Simulation summary

Ge2Mg2Se3Te in Cm, #8 was studied in PBEsol, where its conventional cell volume equals 355.4 Å³ and its number of formula units Z equals 2.

nickeline (nickel arsenide) in P63/mmc, #194 was studied in PET-OMAD-S (machine-learned potential), where its unit cell volume (4 atoms) equals 55.89 Å³.